First-principles data

ScGa(BO3)2 (space group R-3) by HSE06 (on a learned potential's structures, which DFT didn't relax again where its forces were small, with any size correction from that potential's own relaxations, and in HSE06's lattice) → HSE06 diffusion barrier for interstitial copper along the most favourable path 0.679 eV